DFT results

According to r²SCAN+U, Ti2OF5 (Imm2) has a unit cell volume (Z = 2) of 227.7 Å³ and a volume per atom of 14.23 Å³.
According to DFT-PBEsol, Ca2AgSbS4 (P2/m) has a cell volume V of 172.9 Å³, a number of formula units Z of 1 and a volume per atom of 21.61 Å³.
According to hybrid DFT (HSE06), In2Ga3BAs6 (Pmm2) has a unit cell volume (12 atoms) of 275.2 Å³.
According to DFT (r2SCAN), Mg2SnTa2O8 (C2/c) has a cell volume (52 atoms) of 651.0 Å³.
At the PET-MAD-S 1.6 (machine-learned potential) level, B27 TiSi shows a unit cell volume of 118.6 Å³ and a number of formula units Z of 4.
According to r²SCAN+rVV10, BaCa2RuFe2O9 (P3m1) has a unit cell volume (Z = 1) of 173.3 Å³ and a volume per atom of 11.55 Å³.
At the hybrid DFT (HSE06) level, B7NP6 (I-4m2) shows a cell volume (Z = 2) of 299.8 Å³.
According to PET-OMat-S (machine-learned potential), BaCdMn2O6 (P-6m2) has a unit cell volume (Z = 1) of 134.0 Å³.
At the LAK level, SrAg2Zn (R-3m) shows a volume of the unit cell (hexagonal axes, Z = 3) of 311.9 Å³.
At the DFT-PBEsol level, Ge2SiN4 (R3m) shows a volume of the conventional unit cell (hexagonal axes) of 394.3 Å³ and a number of atoms in the cell of 42.
According to OFR2, rhombohedral ScF3 (R-3c) has a unit cell volume (hexagonal axes, 24 atoms) of 363.4 Å³.
According to BEEF-vdW, AgBa2PF2 (P6_3/mmc) has a volume of the unit cell of 291.1 Å³, a number of formula units Z of 2 and a volume per atom of 24.26 Å³.
At the rVV10 level, AlB2-type TaB2 (P6/mmm) shows a volume of the unit cell (Z = 1) of 27.96 Å³ and a volume per atom of 9.320 Å³.
At the DFT (r2SCAN) level, Nb2Mn4Al3C3 (Cmcm) shows a conventional cell volume (48 atoms) of 576.0 Å³.
According to DFT (r2SCAN), ordered Sn0.5Ge0.5Te (R-3m) has a conventional cell volume (hexagonal axes, 12 atoms) of 352.6 Å³.
According to r²SCAN+U, TiRu3O6 (P-1) has a conventional cell volume of 878.4 Å³ and a number of formula units Z of 8.
At the DFT-PBEsol level, Pd2Ag2Ga (Fmmm) shows a unit cell volume of 304.2 Å³ and a number of atoms in the cell of 20.
According to r²SCAN+rVV10, Cs3FeSe3 (C2/m) has a cell volume (28 atoms) of 1035 Å³.
According to DFT-PBE, Ag3NbSe4 (P-43m) has a volume of the conventional unit cell (Z = 1) of 244.4 Å³.
According to DFT (r2SCAN), In2Al2NAs3 (Cmmm) has a volume of the conventional unit cell (Z = 2) of 294.1 Å³.
At the r²SCAN+SOC level, TeO2 (C2) shows a unit-cell volume of 191.3 Å³ and a number of atoms in the cell of 12.
According to DFT (r2SCAN), Ba2(AsO4)F (C2/m) has a cell volume (32 atoms) of 543.4 Å³ and a volume per atom of 16.98 Å³.
At the r²SCAN+rVV10 level, kesterite Ag2ZnSnTe4 shows a volume of the unit cell of 505.3 Å³, a number of formula units Z of 2 and a volume per atom of 31.58 Å³.
According to PET-MAD-S 1.6 (machine-learned potential), CaLa2Ga (P4mm) has a unit-cell volume (4 atoms) of 127.5 Å³.
At the DFT (r2SCAN) level, NaLi2Mg2SbO6 (C2/m) shows a unit cell volume of 241.7 Å³ and a number of formula units Z of 2.
According to DFT-PBEsol, TaRh2Al5 (Cm) has a volume of the unit cell of 237.8 Å³ and a number of atoms in the cell of 16.
According to SevenNet-0 (machine-learned potential), Ba2InAuAs2 (P-6m2) has a unit cell volume of 184.1 Å³, a number of atoms in the cell of 6 and a volume per atom of 30.68 Å³.
At the DFT (r2SCAN) level, Ba2Au2Tl (P4/mbm) shows a conventional cell volume (10 atoms) of 319.9 Å³.
At the PBE+D3(BJ) level, MoReS3Se (P3m1) shows a volume of the unit cell of 105.2 Å³ and a number of atoms in the cell of 6.
At the r²SCAN+rVV10 level, BaAgInP2 (I-4m2) shows a volume of the conventional unit cell of 236.8 Å³ and a number of formula units Z of 2.
At the DFT (r2SCAN) level, Ge5Sn (I-4m2) shows a cell volume V of 297.4 Å³ and a number of formula units Z of 2.
According to AM05, zinc-blende HgSe has a volume of the unit cell of 237.1 Å³, a number of atoms in the cell of 8 and a volume per atom of 29.64 Å³.